Calculated properties

According to CHGNet 0.3.0 (machine-learned potential), L12 Pt₃Zn has a unit cell volume of 60.86 Å³ and a number of atoms in the cell of 4.
At the r²SCAN+rVV10 level, CdZn₃ (space group P6₃/mmc) shows a unit cell volume of 131.4 Å³ and a number of formula units Z of 2.
At the PBEsol level, ScYOsMg (space group F4̄3m) shows a unit cell volume of 314.8 Å³, a number of atoms in the cell of 16 and a volume per atom of 19.67 Å³.
At the r²SCAN+D3(BJ) level, Pt₃TaTeSe₇ (space group Pm) shows a unit cell volume of 272.2 Å³, a number of atoms in the cell of 12 and a volume per atom of 22.68 Å³.
According to r²SCAN+D3(BJ), C₂H₆O₂S (space group Cmcm) (remark: doubtful: two programs disagree under rVV10) has a unit cell volume of 395.8 Å³ and a number of atoms in the cell of 44.
According to PBEsol, FeTaF6 (space group Fm-3m) has a unit cell volume (Z = 4) of 517.6 Å³ and a volume per atom of 16.17 Å³.
At the MACE-MPA-0 (machine-learned potential) level, In₂PSb (space group P3m1) shows a unit cell volume of 124.6 Å³ and a number of formula units Z of 1.
According to r2SCAN, La₃Si₂ (space group P4/mbm) has a unit cell volume (10 atoms) of 282.8 Å³.
At the optB86b-vdW level, SrPt₆B₂ (space group P6/mmm) shows a unit cell volume of 151.6 Å³, a number of atoms in the cell of 9 and a volume per atom of 16.84 Å³.
According to r2SCAN, PtTi₃N₂ (space group P6₃/mmc) has a unit cell volume of 139.7 Å³ and a number of atoms in the cell of 12.
According to SCAN, PbS (space group P6₃/mmc) has a unit cell volume of 128.3 Å³ and a number of atoms in the cell of 4.
According to PBEsol, V6AlN (space group R-3) has a unit cell volume (hexagonal axes, 24 atoms) of 297.5 Å³ and a volume per atom of 12.40 Å³.
At the r²SCAN+rVV10 level, RuSeF (space group P3m1) shows a unit cell volume of 48.63 Å³, a number of formula units Z of 1 and a volume per atom of 16.21 Å³.
According to PBEsol, Sr2AuCu (space group P21/m) has a unit cell volume (Z = 2) of 221.9 Å³ and a volume per atom of 27.74 Å³.
At the GAM level, RbAgTe (space group P63/mmc) shows a unit cell volume (Z = 2) of 228.5 Å³.
According to r²SCAN+rVV10, cubic BaF2 (space group Fm-3m) has a unit cell volume (Z = 4) of 234.1 Å³ and a volume per atom of 19.51 Å³.
At the HSE06 level, Ag₂CdGeS₂Se₂ (space group Fmm2) shows a unit cell volume (32 atoms) of 797.0 Å³.
According to r²SCAN+U, Mn₃Fe₂SiO₈ (space group P3m1) has a unit cell volume (14 atoms) of 158.9 Å³.
At the HSE06 level, Zr2WGe6 (space group C222) shows a unit cell volume of 301.8 Å³ and a number of formula units Z of 2.
According to r2SCAN, CaNi3 (space group R-3m) has a unit cell volume (hexagonal axes) of 510.1 Å³, a number of atoms in the cell of 36 and a volume per atom of 14.17 Å³.
According to optB88-vdW, TaPSe (space group Immm) has a unit cell volume of 215.1 Å³, a number of atoms in the cell of 12 and a volume per atom of 17.93 Å³.
According to r2SCAN, CuAl₈ (space group I4/mmm) has a unit cell volume (18 atoms) of 276.5 Å³.
According to Stillinger-Weber (force field), hexagonal CdSe has a unit cell volume (Z = 2) of 110.7 Å³.
According to MACE-MPA-0 (machine-learned potential), CoPdS₂ (space group P6̄m2) has a unit cell volume of 60.75 Å³ and a number of formula units Z of 1.
At the SOGGA level, LuLi₅ (space group C2/m) shows a unit cell volume (Z = 2) of 252.3 Å³.
According to vdW-DF-cx, MgAsP (space group C222) has a unit cell volume of 556.7 Å³ and a number of atoms in the cell of 24.
At the vdW-DF3-opt2 level, Hg₂CdSeTe₂ (space group P3m1) shows a unit cell volume (Z = 1) of 201.6 Å³ and a volume per atom of 33.60 Å³.
At the r²SCAN+U level, Li4Ni3V3Sb2O16 (space group Cm) shows a unit cell volume (Z = 2) of 570.6 Å³.
At the r²SCAN+rVV10 level, MgBeC (space group P6₃/mmc) shows a unit cell volume (6 atoms) of 56.82 Å³.
At the SCAN level, W₂ZnSi₃ (space group P4mm) shows a unit cell volume of 82.10 Å³ and a number of formula units Z of 1.
At the r²SCAN+U level, CoMn2O3 (space group Cmc21) shows a unit cell volume (24 atoms) of 307.9 Å³ and a volume per atom of 12.83 Å³.
According to r2SCAN, Sc₅Sb₄Te (space group Immm) has a unit cell volume (Z = 2) of 508.8 Å³.